First-principles data

## BaSrTeSe in R3m
r²SCAN+rVV10 results
bulk over shear modulus: 1.66
longitudinal sound speed: 3.76 km/s
transverse sound speed: 2.17 km/s
mean sound speed: 2.41 km/s
Debye temperature: 217 K
minimum lattice thermal conductivity: 0.41 W/(m K)

## monoclinic Sr₂Ru₃O₈ in C2/m
r²SCAN results
bulk over shear modulus: 4.17
longitudinal sound speed: 5.47 km/s
transverse sound speed: 2.33 km/s
mean sound speed: 2.64 km/s
Debye temperature: 327 K
minimum lattice thermal conductivity: 0.98 W/(m K)

## monoclinic CrTa₂O₆ in P2₁/c
r²SCAN+U results
bulk over shear modulus: 2.06
longitudinal sound speed: 5.88 km/s
transverse sound speed: 3.19 km/s
mean sound speed: 3.56 km/s
Debye temperature: 468 K
minimum lattice thermal conductivity: 1.3 W/(m K)

## SrPd4Au8 in I4/mmm
r²SCAN results
remark: metallic, and in good metals electrons carry most of the heat
bulk over shear modulus: 3.95
longitudinal sound speed: 3.43 km/s
transverse sound speed: 1.49 km/s
mean sound speed: 1.68 km/s
Debye temperature: 190 K
minimum lattice thermal conductivity: 0.51 W/(m K)

## orthorhombic VWRuPt in Pmmm
r²SCAN results
remark: metallic, and in good metals electrons carry most of the heat
bulk over shear modulus: 2.02
longitudinal sound speed: 5.67 km/s
transverse sound speed: 3.10 km/s
mean sound speed: 3.45 km/s
Debye temperature: 423 K
minimum lattice thermal conductivity: 1.1 W/(m K)

## cubic MgHfIrGa in F-43m
r²SCAN results
bulk over shear modulus: 3.26
longitudinal sound speed: 4.19 km/s
transverse sound speed: 1.95 km/s
mean sound speed: 2.20 km/s
Debye temperature: 256 K
minimum lattice thermal conductivity: 0.69 W/(m K)

## tetragonal Ba₅O₄ in I4/m
r²SCAN+rVV10 results
remark: metallic, and in good metals electrons carry most of the heat
bulk over shear modulus: 1.75
longitudinal sound speed: 3.98 km/s
transverse sound speed: 2.27 km/s
mean sound speed: 2.52 km/s
Debye temperature: 260 K
minimum lattice thermal conductivity: 0.57 W/(m K)

## MnTe in F-43m
r²SCAN+rVV10 results
bulk over shear modulus: 3.66
longitudinal sound speed: 3.42 km/s
transverse sound speed: 1.53 km/s
mean sound speed: 1.73 km/s
Debye temperature: 164 K
minimum lattice thermal conductivity: 0.37 W/(m K)
measured: MnTe (hexagonal, P63/mmc): longitudinal speed of sound = 3.32 km/s (306 K, in 40 kOe magnetic field), transverse speed of sound = 1.73 km/s (321 K, in 40 kOe magnetic field), Debye temperature = 160 K

## monoclinic C₁₂H₁₂N₂O₂ in P2₁/c
r²SCAN+rVV10 results
bulk over shear modulus: 1.98
longitudinal sound speed: 4.04 km/s
transverse sound speed: 2.22 km/s
mean sound speed: 2.48 km/s
Debye temperature: 362 K
minimum lattice thermal conductivity: 1.1 W/(m K)

## tetragonal niobium-germanium (Nb₃Ge) in P4₂/n
r²SCAN results
remark: metallic, and in good metals electrons carry most of the heat
bulk over shear modulus: 2.67
longitudinal sound speed: 5.77 km/s
transverse sound speed: 2.88 km/s
mean sound speed: 3.24 km/s
Debye temperature: 371 K
minimum lattice thermal conductivity: 0.95 W/(m K)
measured: Nb3Ge (Pm-3n): longitudinal speed of sound = 5.78 km/s (300 K), transverse speed of sound = 2.9 km/s (300 K); Nb3Ge (amorphous): Debye temperature = 222 K (calorimetric, low-temperature limit)

## rhombohedral MgWF₆ in R-3
r²SCAN+U results
bulk over shear modulus: 1.29
longitudinal sound speed: 2.97 km/s
transverse sound speed: 1.83 km/s
mean sound speed: 2.02 km/s
Debye temperature: 253 K
minimum lattice thermal conductivity: 0.65 W/(m K)

## Ti9ZnAl2 in P4/mmm
r²SCAN results
remark: metallic, and in good metals electrons carry most of the heat
bulk over shear modulus: 1.68
longitudinal sound speed: 6.49 km/s
transverse sound speed: 3.74 km/s
mean sound speed: 4.15 km/s
Debye temperature: 486 K
minimum lattice thermal conductivity: 1.2 W/(m K)

## SrMgAu in Pnma
r²SCAN results
remark: metallic, and in good metals electrons carry most of the heat
bulk over shear modulus: 2.51
longitudinal sound speed: 3.22 km/s
transverse sound speed: 1.64 km/s
mean sound speed: 1.84 km/s
Debye temperature: 184 K
minimum lattice thermal conductivity: 0.41 W/(m K)

## tetragonal PdAg₂Zn in P4/mmm
r²SCAN results
remark: metallic, and in good metals electrons carry most of the heat
bulk over shear modulus: 2.76
longitudinal sound speed: 4.30 km/s
transverse sound speed: 2.12 km/s
mean sound speed: 2.38 km/s
Debye temperature: 284 K
minimum lattice thermal conductivity: 0.76 W/(m K)

## Ca4Rh3H12 in Im-3m
r²SCAN results
remark: metallic, and in good metals electrons carry most of the heat
bulk over shear modulus: 1.79
longitudinal sound speed: 5.95 km/s
transverse sound speed: 3.37 km/s
mean sound speed: 3.75 km/s
Debye temperature: 517 K
minimum lattice thermal conductivity: 1.5 W/(m K)

## orthorhombic LaNiSn in Pnma
r²SCAN results
remark: metallic, and in good metals electrons carry most of the heat
bulk over shear modulus: 2.15
longitudinal sound speed: 3.81 km/s
transverse sound speed: 2.04 km/s
mean sound speed: 2.28 km/s
Debye temperature: 241 K
minimum lattice thermal conductivity: 0.55 W/(m K)